Calculated properties

Task: estimate the Boltzmann equation in the hybrid HSE06, with Cd's mass set to 24.3 result for CdBeTe<sub>2</sub> (I-42d) (temperature: 300, mass of: Cd, mass: 24.3).
Answer: average lattice thermal conductivity at room temperature from the Boltzmann transport equation (HSE06, mass of one element changed) 14.45 W m-1 K-1, phonon thermal conductivity κ<sub>ph</sub> in the best heat-conducting direction at room temperature from HSE06 Boltzmann transport, with the mass of one atomic species altered 15.20 W m-1 K-1, smallest principal value of the HSE06 BTE lattice thermal conductivity tensor at room temperature with the mass of one element artificially altered 12.94 W m-1 K-1, κ<sub>L</sub>,max/κ<sub>L</sub>,min at room temperature (HSE06 phonon BTE, mass of one element altered) 1.18, mean lattice thermal conductivity κ<sub>l</sub> at room temperature from HSE06 Boltzmann transport, with all elements monoisotopic and one assigned a different mass 16.05 W m-1 K-1 and phonon ⟨Γ/ω⟩ at room temperature (HSE06, BTE, modified mass for one element) 0.60 %

Q: What does Boltzmann equation in the hybrid HSE06, with Bi's mass set to 74.9 give for BiMg<sub>2</sub>GaN<sub>4</sub> (Pmn2<sub>1</sub>) (temperature: 300, mass of: Bi, mass: 74.9)?
A: The average lattice thermal conductivity at room temperature from the Boltzmann transport equation (HSE06, mass of one element changed) is 58.51 W m-1 K-1, the phonon thermal conductivity κ<sub>ph</sub> in the best heat-conducting direction at room temperature from HSE06 Boltzmann transport, with the mass of one atomic species altered is 69.82 W m-1 K-1, the smallest principal value of the HSE06 BTE lattice thermal conductivity tensor at room temperature with the mass of one element artificially altered is 47.12 W m-1 K-1, the κ<sub>L</sub>,max/κ<sub>L</sub>,min at room temperature (HSE06 phonon BTE, mass of one element altered) is 1.48, the mean lattice thermal conductivity κ<sub>l</sub> at room temperature from HSE06 Boltzmann transport, with all elements monoisotopic and one assigned a different mass is 61.00 W m-1 K-1 and the phonon ⟨Γ/ω⟩ at room temperature (HSE06, BTE, modified mass for one element) is 0.42 %.

Q: What does Boltzmann equation in the hybrid HSE06, with Zn's mass set to 24.3 give for ordered Mg<sub>0.75</sub>Zn<sub>0.25</sub>S (Pmn2<sub>1</sub>) (temperature: 300, mass of: Zn, mass: 24.3)?
A: The average lattice thermal conductivity at room temperature from the Boltzmann transport equation (HSE06, mass of one element changed) is 27.26 W m-1 K-1, the phonon thermal conductivity κ<sub>ph</sub> in the best heat-conducting direction at room temperature from HSE06 Boltzmann transport, with the mass of one atomic species altered is 27.94 W m-1 K-1, the smallest principal value of the HSE06 BTE lattice thermal conductivity tensor at room temperature with the mass of one element artificially altered is 26.84 W m-1 K-1, the κ<sub>L</sub>,max/κ<sub>L</sub>,min at room temperature (HSE06 phonon BTE, mass of one element altered) is 1.04, the mean lattice thermal conductivity κ<sub>l</sub> at room temperature from HSE06 Boltzmann transport, with all elements monoisotopic and one assigned a different mass is 28.71 W m-1 K-1 and the phonon ⟨Γ/ω⟩ at room temperature (HSE06, BTE, modified mass for one element) is 0.68 %.